MACE-MPA-0 (machine-learned potential) predicts that CoSbTe (space group P21/c) has a unit cell volume of 254.1 Å³, a number of atoms in the cell of 12 and a volume per atom of 21.18 Å³.
hybrid DFT (HSE06) gives K2BrI (space group P4/mmm) a unit cell volume of 166.7 Å³, a number of formula units Z of 1 and a volume per atom of 41.67 Å³.
vdW-DF3-opt2 gives NaCl-type indium monoselenide a unit cell volume of 201.4 Å³ and a number of atoms in the cell of 8.
MACE-MPA-0 (machine-learned potential) gives MgO4Zn3 (space group Cmcm) a unit cell volume of 413.6 Å³ and a number of atoms in the cell of 32.
DFT (PBEsol) gives MoRh6Ti8W (space group I4/mmm) a unit cell volume of 469.2 Å³ and a number of formula units Z of 2.
DFT (r2SCAN) predicts that C3Ta3W (space group R3m) has a unit cell volume (hexagonal axes, 21 atoms) of 253.1 Å³ and a volume per atom of 12.05 Å³.
DFT (r2SCAN) gives C2HfMo (space group R-3m) a unit cell volume (hexagonal axes, 12 atoms) of 135.2 Å³ and a volume per atom of 11.27 Å³.
DFT (r2SCAN) predicts that PtSc2Si2 (space group P4/mbm) has a unit cell volume (Z = 2) of 167.3 Å³.
DFT-LDA predicts that Ba2IrCu (space group R3m) has a unit cell volume (hexagonal axes) of 384.3 Å³ and a number of formula units Z of 3.
DFT (r2SCAN) predicts that fluorite-type CoSi2 (space group Fm-3m) has a unit cell volume (12 atoms) of 150.1 Å³.
DFT (r2SCAN) predicts that ZrInH (space group P-6m2) has a unit cell volume of 49.20 Å³, a number of atoms in the cell of 3 and a volume per atom of 16.40 Å³.
r2SCAN+rVV10 predicts that Ge3SiTe4 (space group Pmn21) has a unit cell volume (16 atoms) of 421.1 Å³.
r2SCAN+U gives BiCr2IrO8 (space group Cmmm) a unit cell volume (24 atoms) of 264.2 Å³.
PET-OMat-S (machine-learned potential) gives AuMgPtTa (space group P4mm) a unit cell volume of 67.72 Å³ and a number of atoms in the cell of 4.
DFT (r2SCAN) gives In5IrLa3 (space group P-62m) a unit cell volume (9 atoms) of 241.5 Å³ and a volume per atom of 26.83 Å³.
HSE06+D3 gives LiZnSb (space group F-43m) a unit cell volume of 240.1 Å³, a number of atoms in the cell of 12 and a volume per atom of 20.01 Å³.